Calculated properties

r2SCAN+U gives tetragonal CuF6MnRb in I-4m2 a largest atom-resolved magnetic moment of 3.23 μB and a net magnetization of 0.27 T.
r2SCAN meta-GGA predicts that tetragonal CeIrN in P42/mmc (remark: the magnetic order is undecided) has a largest atom-resolved magnetic moment of 0.80 μB, a net magnetization of 0.20 T, an absolute spin polarisation at the Fermi level of 63 % and a FM stabilisation energy against the most favourable competing order of 3.4 meV per magnetic atom.
r2SCAN meta-GGA gives CaC2-type C2Yb a largest atom-resolved magnetic moment of 0.28 μB, a net magnetization of 0.07 T, an absolute spin polarisation at the Fermi level of 88 % and a FM stabilisation energy against the most favourable competing order of 0.0 meV per magnetic atom.
DFT (PBE) predicts that orthorhombic GdO3Sc has a largest atom-resolved magnetic moment of 6.79 μB, a net magnetization of 0.00 T and a FM stabilisation energy against the most favourable competing order of -3 meV per magnetic atom.
r2SCAN+U+rVV10 gives monoclinic Ag4Cl12Mn2Na in P2/m a largest atom-resolved magnetic moment of 4.44 μB, a net magnetization of 0.18 T, an absolute spin polarisation at the Fermi level of 100 % and a FM stabilisation energy against the most favourable competing order of 6 meV per magnetic atom.
DFT (PBE) predicts that monoclinic Mn4Na3O8 in C2/m has a largest atom-resolved magnetic moment of 3.12 μB, a net magnetization of 0.07 T and a FM stabilisation energy against the most favourable competing order of -85 meV per magnetic atom.
r2SCAN meta-GGA predicts that tetragonal CsMn2SSb in I4mm has a largest atom-resolved magnetic moment of 4.00 μB, a net magnetization of 0.00 T and a FM stabilisation energy against the most favourable competing order of -391 meV per magnetic atom.
r2SCAN meta-GGA gives BaMn4GeSe3 in Amm2 a largest atom-resolved magnetic moment of 4.33 μB and a net magnetization of 0.91 T.
r2SCAN meta-GGA gives GdHg3 in P63/mmc a largest atom-resolved magnetic moment of 7.19 μB, a net magnetization of 0.00 T, an absolute spin polarisation at the Fermi level of 0.0 % and a FM stabilisation energy against the most favourable competing order of -13 meV per magnetic atom.
r2SCAN meta-GGA gives hexagonal Co7Pt in P-6m2 a largest atom-resolved magnetic moment of 1.99 μB, a net magnetization of 1.68 T, an absolute spin polarisation at the Fermi level of 64 % and a FM stabilisation energy against the most favourable competing order of 137 meV per magnetic atom.
r2SCAN meta-GGA predicts that monoclinic Gd2HgO4 in C2/m has a largest atom-resolved magnetic moment of 6.85 μB, a net magnetization of 0.00 T and a FM stabilisation energy against the most favourable competing order of -3 meV per magnetic atom.
r2SCAN meta-GGA predicts that tetragonal Ir6Mn6Re in I4mm has a largest atom-resolved magnetic moment of 3.76 μB, a net magnetization of 0.00 T, an absolute spin polarisation at the Fermi level of 0.0 % and a FM stabilisation energy against the most favourable competing order of -351 meV per magnetic atom.
DFT (PBE) gives inverse trirutile Mn2O6Te in P42/mnm a largest atom-resolved magnetic moment of 2.52 μB, a net magnetization of 0.00 T and a FM stabilisation energy against the most favourable competing order of -4 meV per magnetic atom.
r2SCAN meta-GGA gives monoclinic Si4Ti3U2 in P21/c (remark: the magnetic order is undecided) a largest atom-resolved magnetic moment of 2.01 μB, a net magnetization of 0.04 T, an absolute spin polarisation at the Fermi level of 1 % and a FM stabilisation energy against the most favourable competing order of -3 meV per magnetic atom.
r2SCAN+U gives Ni7O8 in P4332 (remark: the magnetic order is undecided) a largest atom-resolved magnetic moment of 1.67 μB, a net magnetization of 0.00 T, an absolute spin polarisation at the Fermi level of 100 % and a FM stabilisation energy against the most favourable competing order of -40 meV per magnetic atom.
r2SCAN+U predicts that K2Ba2V3F12 in P-3 has a largest atom-resolved magnetic moment of 2.19 μB, a net magnetization of 0.00 T and a FM stabilisation energy against the most favourable competing order of -114.9 meV per magnetic atom.